Simulation summary

We ran r²SCAN on hexagonal MnSn in P6/mmm and found that its site magnetic moment (max.) is 3.54 Bohr magnetons, its volume magnetization μ<sub>0M</sub> is 0.00 T, its magnitude of the spin polarization at the Fermi level is 0.00 % and its energy change from FM to the most stable non-FM ordering is -45 meV per magnetic atom. When tetragonal FrCu<sub>2</sub>F<sub>6</sub> in I4<sub>1</sub>/amd is calculated with r²SCAN, the Cu 3d partial density of states at the Fermi level per eV per Cu atom is 0.32 and the F 2p partial density of states at the Fermi level per eV per F atom is 0.052.